Computed values

- BaAgScSe3 (Pnma): r2SCAN+rVV10 V/N 25.4 Å³/atom
- Mg₃BiSb (P3m1, No. 156): r2SCAN+rVV10 CBM effective mass 0.20 m0